compound & symmetry & theory & remark & result \\
\hline
Ta4Rh5Ir & P-1, No. 2 & r2SCAN & - & volume of the conventional unit cell (10 atoms) 153.1 Å³ \\
lithium aluminum selenide & I-42d, No. 122 & PET-OMAD-S (machine-learned potential) & - & unit cell volume 366.1 Å³; number of formula units Z 4; volume per atom 22.88 Å³ \\
Si2ClF7 & R3m & r²SCAN+D4 & - & unit cell volume (hexagonal axes) 538.8 Å³; number of atoms in the cell 30; volume per atom 17.96 Å³ \\
FeSnSe2 & Pmmn & r2SCAN & - & cell volume V (8 atoms) 208.9 Å³; volume per atom 26.11 Å³ \\
CoNiAg2 & P-6m2, No. 187 & PBEsol & - & volume of the unit cell 109.6 Å³; number of formula units Z 2 \\
Cd2Mn2SSe3 & P1 & PET-OMat-S+D3(BJ) (machine-learned potential) & - & cell volume V 205.1 Å³; number of formula units Z 1 \\
BiSbTeSe2 & R3m, No. 160 & revPBE & it relaxed far from the starting structure & unit-cell volume (hexagonal axes, Z = 3) 604.9 Å³ \\
Ba2SrMgTa2O9 & P3m1 & r2SCAN & - & unit cell volume 201.3 Å³; number of atoms in the cell 15 \\
Ba2BrCl3 & Pn-3m, No. 224 & r²SCAN+rVV10 & - & cell volume 403.7 Å³; number of formula units Z 2 \\
GeAs4S8 & F-43m & r²SCAN+rVV10 & - & volume of the conventional unit cell 1156 Å³; number of atoms in the cell 52 \\
SrCe2O4 & Pnma, No. 62 & r2SCAN & - & cell volume V (Z = 4) 452.5 Å³ \\
Zr2N & P-3m1 & r2SCAN & - & volume of the conventional unit cell (Z = 1) 49.22 Å³ \\
Ta5Cr & P-3m1 & SevenNet-0 (machine-learned potential) & - & unit cell volume (Z = 1) 103.9 Å³ \\
Bi3Te4 & R-3m, No. 166 & vdW-DF-cx & - & conventional cell volume (hexagonal axes, 21 atoms) 705.2 Å³; volume per atom 33.58 Å³ \\
HfZr2O6 & Immm, No. 71 & PBE & - & unit-cell volume 199.3 Å³; number of atoms in the cell 18 \\
SbAsSSe2 & C2/m, No. 12 & rVV10 & - & conventional cell volume (Z = 4) 506.2 Å³ \\
SrCu2Be3 & P6/mmm & r2SCAN & - & unit cell volume (Z = 1) 85.32 Å³ \\
TiTaAl & P63/mmc & r2SCAN & - & unit cell volume (6 atoms) 99.30 Å³ \\
Zn2HfSnO6 & R3, No. 146 & PBE & - & cell volume (hexagonal axes) 354.1 Å³; number of atoms in the cell 30 \\
Cd2Sn2AsP2Sb & C2, No. 5 & r2SCAN & - & unit cell volume 453.8 Å³; number of formula units Z 2; volume per atom 28.36 Å³ \\
Ag2MgGeS4 & I-42m, No. 121 & PBEsol+D3 & - & cell volume V 291.1 Å³; number of atoms in the cell 16 \\
Nb2Ru & P-3m1, No. 164 & r2SCAN & - & unit-cell volume 98.16 Å³; number of atoms in the cell 6 \\
Sc4InN5 & I4/mmm & PET-OMat-S+D3(BJ) (machine-learned potential) & - & cell volume 230.7 Å³; number of formula units Z 2; volume per atom 11.54 Å³ \\
CdLaLuSiO6 & R3, No. 146 & SevenNet-0 (machine-learned potential) & - & unit cell volume (hexagonal axes) 369.3 Å³; number of atoms in the cell 30 \\
BC2As & Pmm2, No. 25 & PET-MAD-S 1.6 (machine-learned potential) & - & cell volume V (4 atoms) 36.46 Å³; volume per atom 9.114 Å³ \\
Co3RuSi8 & Pm-3m & GFN1-xTB (tight binding) & - & cell volume V 172.7 Å³; number of formula units Z 1 \\
Co2AlGa2 & P-3m1, No. 164 & r2SCAN & - & cell volume 66.55 Å³; number of formula units Z 1; volume per atom 13.31 Å³ \\
NaInI2O6 & Pc, No. 7 & PBEsol & doubtful: the cell's symmetry or starting geometry may have kept it from a lower structure & unit cell volume (20 atoms) 429.8 Å³ \\
Rh4Zn3Sb & I4/mmm, No. 139 & r2SCAN & - & unit-cell volume (Z = 2) 225.8 Å³; volume per atom 14.11 Å³ \\
SrLi2Al3 & P6/mmm, No. 191 & HISS & - & unit cell volume (Z = 1) 122.6 Å³ \\
PtNiSi2 & Pmc2_1, No. 26 & PBE & - & cell volume (8 atoms) 110.1 Å³ \\
Sc3AlN4 & I4/mmm & PET-OMat-S+D3(BJ) (machine-learned potential) & - & cell volume V 169.8 Å³; number of atoms in the cell 16; volume per atom 10.61 Å³ \\